DFT results

We ran GGA-PBEsol on cubic Fe in Fm-3m, No. 225 and found that its volume of the unit cell is 39.60 Å³, its number of atoms in the cell is 4 and its volume per atom is 9.899 Å³. When monoclinic V2MoTe6 in C2/m, No. 12 is calculated with rVV10, the volume of the unit cell is 470.9 Å³, the number of atoms in the cell is 18 and the volume per atom is 26.16 Å³. When orthorhombic Sr2Fe2O5 in Cmmm, No. 65 is calculated with HSE06, the volume of the unit cell is 232.9 Å³ and the number of formula units Z is 2. We ran PET-OMAD-S (machine-learned potential) on Ti2AuB2 in Cmmm and found that its volume of the unit cell is 115.0 Å³ and its number of formula units Z is 2. When rhombohedral HfVGe2 in R-3m, No. 166 is calculated with GGA-PBE, the volume of the unit cell (hexagonal axes, Z = 3) is 215.1 Å³. When tetragonal Nb3Pt4 in I4/mmm, No. 139 is calculated with r²SCAN, the volume of the unit cell (14 atoms) is 232.2 Å³ and the volume per atom is 16.58 Å³. When orthorhombic SrCd6ZnAg3 in Amm2, No. 38 is calculated with PET-OMat-S (machine-learned potential), the volume of the unit cell (22 atoms) is 505.6 Å³ and the volume per atom is 22.98 Å³. When tetragonal IrRh2Al in P4/mmm, No. 123 is calculated with PET-OMat-S (machine-learned potential), the volume of the unit cell is 56.04 Å³ and the number of formula units Z is 1. We ran HSE06 on ZnInPSe in R3m and found that its volume of the unit cell (hexagonal axes) is 295.0 Å³, its number of formula units Z is 3 and its volume per atom is 24.58 Å³. When cubic Li3AsSe4 in P-43m, No. 215 is calculated with r²SCAN, the volume of the unit cell (8 atoms) is 191.4 Å³. We ran GGA-PBEsol on V2Ni8AlGa in P-1 (remark: doubtful: it relaxed to a cell whose proportions differ from the given one's by over 8%) and found that its volume of the unit cell is 133.6 Å³ and its number of atoms in the cell is 12. We ran MACE-MPA-0 (machine-learned potential) on Co5Al3 in Im-3m and found that its volume of the unit cell is 182.6 Å³, its number of formula units Z is 2 and its volume per atom is 11.41 Å³. When orthorhombic Re2P in Pnma, No. 62 is calculated with vdW-DF3-opt2, the volume of the unit cell (Z = 4) is 164.8 Å³. When monoclinic Cs4IrS4 in C2/m, No. 12 is calculated with HISS (remark: not the ground state), the volume of the unit cell is 646.7 Å³ and the number of formula units Z is 2. When tetragonal FePtPdCu in I-4m2, No. 119 is calculated with MACE-MPA-0 (machine-learned potential), the volume of the unit cell (Z = 2) is 111.1 Å³. We ran HSE06 on monoclinic AgAu7CuSn2 in Cm, No. 8 and found that its volume of the unit cell (22 atoms) is 413.0 Å³.